DFT results

crystal, space group, system, functional, result
Mn2FeO3, I-4m2, temperature: 300, "self-consistent phonons (a learned potential corrected by r²SCAN+U, on DFT's structure as the potential relaxed it when warm)", phonon entropy at 300 K by SCPH using a machine-learned potential corrected to r2SCAN+U 140.4 J/(mol K); onset temperature of phonon stability by SCPH using a machine-learned potential corrected to r2SCAN+U 0.0 K; anharmonicity measure σ without zero-point motion at 300 K from SCPH with an r2SCAN+U-corrected potential 0.34
Cs2FeO4, Pnma, temperature: 300, "self-consistent phonons (a learned potential corrected by r²SCAN+U, on DFT's structure as the potential relaxed it when warm)", phonon entropy at 300 K by SCPH using a machine-learned potential corrected to r2SCAN+U 226.8 J/(mol K); onset temperature of phonon stability by SCPH using a machine-learned potential corrected to r2SCAN+U 0.0 K; anharmonicity measure σ without zero-point motion at 300 K from SCPH with an r2SCAN+U-corrected potential 0.28
Cu9Si12CO32F6, P-1, temperature: 300, "self-consistent phonons (a learned potential corrected by r²SCAN+U+rVV10, on DFT's structure as the potential relaxed it when warm)", phonon entropy at 300 K by SCPH using a machine-learned potential corrected to r2SCAN+U 972 J/(mol K); anharmonicity measure σ without zero-point motion at 300 K from SCPH with an r2SCAN+U-corrected potential 0.23